Simulation summary

orthorhombic ordered Cs₂SrCl₂I₀.₅Br₁.₅ (Amm2) was studied in r2SCAN, where its unit cell volume equals 1187 Å³, its number of atoms in the cell equals 28 and its volume per atom equals 42.39 Å³.
hexagonal cesium magnesium tribromide (P6₃/mmc) was studied in r2SCAN, where its unit cell volume (10 atoms) equals 332.7 Å³.
orthorhombic ordered InTe₀.₇₅S₀.₂₅ (Fmm2) was studied in PET-MAD-S 1.6 (machine-learned potential), where its unit cell volume (32 atoms) equals 1012 Å³.
Within r2SCAN, rhombohedral AgBr₆NaSn₂ (R3) is found to have a unit cell volume (hexagonal axes) of 1007 Å³, a number of atoms in the cell of 30 and a volume per atom of 33.58 Å³.
Within r2SCAN+rVV10, monoclinic Cl₄F₂K₂Zr (C2/m) is found to have a unit cell volume (Z = 2) of 430.9 Å³.
orthorhombic Ir₂Sc₂Zn (Immm) was studied in SG4, where its unit cell volume equals 172.6 Å³ and its number of formula units Z equals 2.
Within PBE, Fe2Co (I4/mcm) is found to have a unit cell volume (12 atoms) of 146.5 Å³ and a volume per atom of 12.21 Å³.
Within r2SCAN+rVV10, trigonal Hf₃SSeTe₄ (P3m1) is found to have a unit cell volume of 256.0 Å³ and a number of atoms in the cell of 9.
Within r2SCAN, Rb2TiSi6O15 (Cc) is found to have a unit cell volume of 1369 Å³ and a number of formula units Z of 4.
orthorhombic CuY (Cmcm) was studied in MACE-MPA-0 (machine-learned potential), where its unit cell volume (Z = 4) equals 175.3 Å³.
L12 NbRu₃ was studied in PET-MAD-S 1.6 (machine-learned potential), where its unit cell volume equals 58.18 Å³ and its number of atoms in the cell equals 4.
rock-salt lead(II) selenide (Fm3̄m) was studied in PBE, where its unit cell volume equals 240.5 Å³, its number of formula units Z equals 4 and its volume per atom equals 30.06 Å³.
Within r2SCAN, cubic AgCl₆CsRbSb (F4̄3m) is found to have a unit cell volume of 1209 Å³ and a number of atoms in the cell of 40.
Within PBEsol, rhombohedral AsGa₃InN₃ (R3m) is found to have a unit cell volume (hexagonal axes, 24 atoms) of 353.4 Å³.
Within r2SCAN, CaRu2GeP (Fmm2) is found to have a unit cell volume of 338.9 Å³, a number of formula units Z of 4 and a volume per atom of 16.94 Å³.
Within SCAN, CsCl-type cesium bromide is found to have a unit cell volume of 79.62 Å³, a number of formula units Z of 1 and a volume per atom of 39.81 Å³.